Computed values

formula & symmetry & case & functional & remark & result \\
\hline
K2PbF6 & P-3m1 & - & r2SCAN meta-GGA & - & density ρ 4.63 g/cc; E_coh 3.71 eV atom⁻¹ \\
EuY₃S₄ & Pmmm & - & r2SCAN meta-GGA & - & shear modulus G 49 GPa; elastic modulus (E) 124 GPa \\
HfW₃S₄O₄ & Cmmm & +1.5% biaxial strain in the (001) plane, other dimensions held & DFT (PBE) & - & calculated E_gap 0.00 eV \\
PbCdF₄ & P4/mmm & +1.5% uniaxial strain along [110] & PW91 & - & reciprocal of the direction-averaged inverse hole effective mass 2.407 m_e \\
ReGa2Al & P42/mnm & - & r2SCAN meta-GGA & - & density ρ 7.97 g/cc; E_coh 4.28 eV atom⁻¹; density of states at the Fermi energy 0.56 per eV per atom \\
Sm₃AuSnS₇ & P6₃ & - & r2SCAN meta-GGA & without LO-TO splitting & highest phonon wavenumber at q = 0 (without LO–TO splitting) 393 cm-1 \\
PdSi₂Se₅ & Amm2 & - & optB86b-vdW & - & E_f -0.35 eV atom⁻¹ \\
LuAgMgTe3 & R3m & - & HSE06 hybrid DFT & - & calculated E_gap 2.04 eV \\